DFT results

[r2SCAN+rVV10] CdIn5S8 (#216): Drude plasma frequency for E ∥ a = 2.76 eV, plasma frequency along the b axis = 2.76 eV, ωp,c = 2.76 eV, largest plasma energy ħω_p along any direction = 2.76 eV
[r2SCAN+rVV10] Zr3GeSi (#65): Drude plasma frequency for E ∥ a = 3.31 eV, plasma frequency along the b axis = 3.24 eV, ωp,c = 3.72 eV, largest plasma energy ħω_p along any direction = 3.72 eV